Calculated properties

Calculations on ZrNi2Pt [P4/mmm] with r²SCAN yield a mean imaginary part of the interband dielectric function from 800 to 2500 nm of 21.
With r²SCAN, we obtain for NbCrPt2 [P4/mmm] a mean imaginary part of the interband dielectric function from 800 to 2500 nm of 33.